First-principles data

- NaEuPt2P2 [P63/mmc, hexagonal]: r2SCAN Eu 5d partial density of states at the Fermi level per eV per Eu atom 0.30, Eu 4f partial density of states at the Fermi level per eV per Eu atom 1.67, Pt 5d partial density of states at the Fermi level per eV per Pt atom 0.48, P 3p partial density of states at the Fermi level per eV per P atom 0.71